First-principles data

When an Y2HfCu4Ge4(011) slab (Immm) is calculated with RPBE, the Ead of N using RPBE is 0.11 eV.